{"compound": "Ti₃SnC", "space_group": "Pm3̄m, No. 221", "method": "SevenNet-l3i5 (machine-learned potential)", "unit-cell volume [Å³]": 77.36, "number of atoms in the cell": 5}
{"compound": "zircon-type ZrSiO₄", "method": "revTPSS", "unit-cell volume [Å³]": 265.4, "number of atoms in the cell": 24}
{"compound": "KSrSb", "space_group": "P4/nmm, No. 129", "method": "DFT (LDA)", "unit-cell volume [Å³]": 242.6, "number of formula units Z": 2}
{"compound": "UPO", "space_group": "P4/nmm, No. 129", "method": "PBEsol+U", "unit-cell volume [Å³]": 90.75, "number of atoms in the cell": 6}
{"compound": "Zr₂Ge", "space_group": "P4/nmm, No. 129", "method": "vdW-DF2", "unit-cell volume [Å³]": 129.8, "number of formula units Z": 2}
{"compound": "SnONH", "space_group": "Pnma, No. 62", "method": "HSE06+D3", "unit-cell volume (Z = 4) [Å³]": 160.0}
{"compound": "Ga3AlPAs3", "space_group": "R3m", "method": "GFN1-xTB (tight binding)", "unit-cell volume (hexagonal axes, 24 atoms) [Å³]": 552.0}
{"compound": "Rb₃KC₄O₄", "space_group": "Amm2, No. 38", "method": "DFT (r2SCAN)", "unit-cell volume [Å³]": 432.1, "number of atoms in the cell": 24, "volume per atom [Å³]": 18.01}
{"compound": "LaVO₂N", "space_group": "C2, No. 5", "method": "DFT (r2SCAN)", "unit-cell volume (60 atoms) [Å³]": 704.4, "volume per atom [Å³]": 11.74}
{"compound": "Si₁₅C₁₂N₄", "space_group": "I4̄3m, No. 217", "method": "DFT (r2SCAN)", "unit-cell volume [Å³]": 643.6, "number of formula units Z": 2}
{"compound": "D022 titanium trialuminide", "space_group": "I4/mmm, No. 139", "method": "EAM (force field)", "remark": "doubtful: it relaxed to a cell whose proportions differ from the given one's by over 8%", "unit-cell volume [Å³]": 136.6, "number of formula units Z": 2, "volume per atom [Å³]": 17.08}
{"compound": "Y₂InSi₂", "space_group": "P4/mbm, No. 127", "method": "DFT (r2SCAN)", "unit-cell volume [Å³]": 217.7, "number of formula units Z": 2}